crystal, symmetry, system, theory, remark, result
barite-type potassium perchlorate, -, -, B3LYP, -, electronic part of the relative permittivity (εel) 2.07
CeNiScSe₃, Cmcm, -, DFT (r2SCAN), -, mean atomic volume 21.0 Å³/atom
C₁₄H₁₉IN₂, P-1, -, r2SCAN+rVV10, -, effective mass mn* for electrons 14° away from [110] 7.5 m_0; effective mass mn* for electrons 19° away from [1−10] 14 m_0; effective electron mass at 18° to the ab-plane normal 33 m_0
KNa₂O(OH), I4mm, Naᵢ, r2SCAN with HSE06 band edges, -, (+/0) thermodynamic transition level above the valence band edge 3.80 eV; (+/0) thermodynamic transition level below the conduction band edge 0.04 eV
CaPtOF₂, Pmm2, -, DFT (r2SCAN), -, mass per unit volume 7.14 g/cm3; energy relative to competing phases 99 meV/atom; cohesive energy (E_coh) 5.12 eV atom⁻¹; electronic DOS g(EF) 0.16 per eV per atom
Zr₂CuAg, Pmma, -, DFT (r2SCAN), -, ΔEf -0.09 eV atom⁻¹
LiIn2GeBr5, Cmc21, -, r2SCAN+rVV10, -, Br 4p orbital occupancy per atom 5.4; centre of gravity of the occupied Br 4p states with respect to the top of the valence band -2.79 eV
La₃Al₂Sn₃, Cmcm, -, DFT (r2SCAN), -, ħω_p 1.75 eV; r.m.s. Fermi speed 2.66 ×10⁵ m/s; interconnect figure of merit ρλ 47.8 ×10⁻¹⁶ Ω m²; lowest plasma frequency ωp 1.19 eV; ħω_p (max) 2.07 eV; resistivity scaling figure of merit ρλ for the best axis 34.4 ×10⁻¹⁶ Ω m²
amorphous Si65Al18Ti11Zr6 oxide, -, -, r2SCAN+rVV10, a learned potential made the glass; this method failed its lab check; its conductivities tend to be low, diffuson thermal conductivity (Allen-Feldman) at 300 K 0.868 W m⁻¹ K⁻¹; 300 K thermal diffusivity 0.469 mm²/s
RbDyO2, R-3m, "interstitial H, in the growth that favours it most", r2SCAN with HSE06 band edges, -, "E_f(q = +1, EF = E_VBM) -1.47 eV; E_f(q = -1, EF = E_VBM) 5.70 eV"
BaCa₂Au₉, R-3m, -, DFT (r2SCAN), -, ΔEf -0.59 eV atom⁻¹
SbPO₂F₆, P-1, -, hybrid DFT (HSE06), -, calculated energy gap 6.92 eV
Ba₃AgTe₂O₉, P-3m1, -, DFT (r2SCAN), -, unscreened Drude plasma frequency ħω_p 2.63 eV; minimum unscreened plasma energy over polarizations 1.61 eV; energy of the lowest-lying plasmon 1.32 eV; interband threshold energy Eib 2.02 eV; transparency window width above the plasmon energy 0.70 eV; total solar absorptance of an opaque surface 75 %
Ca₂Rh₄SbAs₃, P-4m2, -, DFT (r2SCAN), -, R(450 nm) 39 %; R(550 nm) 48 %; R(633 nm) 55 %; R(650 nm) 57 %
Rh₂SeSCl₂, Cm, -, r2SCAN+rVV10 shifted to the HSE06 gap, -, calculated absorption onset relative to the band gap 0.26 eV; direct optical absorption onset E_onset at 10 μm⁻¹ 2.67 eV; coefficient of direct absorption for 589 nm light 0.37 per μm; ideal solar conversion efficiency of a 0.5 micron thick PV cell without phonon-assisted absorption 17.0 %
RbNaB₂Cl₈, R-3m, -, r2SCAN+rVV10, -, energy above hull (E_hull) 12 meV/atom; cohesive energy (E_coh) 3.64 eV atom⁻¹; mass per unit volume 2.43 g/cm3
matlockite-type lead fluorobromide, -, -, DFT (r2SCAN), -, cohesive energy 3.52 eV atom⁻¹
P-4m2 AlInP2(100) [zincblende (110)] on Cm AlGa3N4(010) [wurtzite (11-20)], -, -, r2SCAN+rVV10, -, interfacial work of separation 1.58 J/m2; shortest interatomic distance across the interface 1.80 Å; interfacial dipole energy 0.624 eV
wittichenite BiCu₃S₃, -, "Hᵢ, at the chemical potential limit most favorable to the defect", r2SCAN with HSE06 band edges, -, "E_f(q = +1, EF = E_VBM) 0.77 eV; E_f(q = 0, EF = E_VBM) 2.04 eV; E_f(q = -1, EF = E_VBM) 2.71 eV"
LaMgAuP₂, P3m1, -, DFT (r2SCAN), -, modulus of elasticity in shear 41.4 GPa; modulus of elasticity in tension 106 GPa; Poisson's ratio 0.27; mass per unit volume 6.44 g/cm3; bulk modulus −V(∂P/∂V) 77.7 GPa; universal anisotropic index 0.42
Hf₂Ti₄In₃, C2/m, -, DFT (r2SCAN), -, D(EF) 0.49 per eV per atom
Tl₂MgNiAl₁₀F₃₆, P3m1, (02-21) surface, DFT (r2SCAN), -, surface energy per unit area 0.83 J/m2
PbSnTe₂, R3m, "vanadium replacing Sn, at the chemical potential limit most favorable to the defect", r2SCAN+rVV10 with HSE06 band edges, -, "E_f(q = +2, EF = E_VBM) 0.75 eV; E_f(q = +1, EF = E_VBM) 0.45 eV; E_f(q = 0, EF = E_VBM) 0.41 eV"
Y2IrAl4Ge2, I4/mmm, -, DFT (r2SCAN), -, unscreened Drude plasma frequency ħω_p 3.21 eV; minimum unscreened plasma energy over polarizations 1.83 eV; energy of the lowest-lying plasmon 16.21 eV; total solar absorptance of an opaque surface 51 %; visible transmittance T_vis at a film thickness of 10 nm 30 %; hyperbolic window width 0.14 eV